First-principles data

Q: What does r²SCAN+rVV10 give for orthorhombic Cu2ZnSiTe4 (Pmm2, #25)?
A: The conventional cell volume (8 atoms) is 210.4 Å³ and the volume per atom is 26.30 Å³.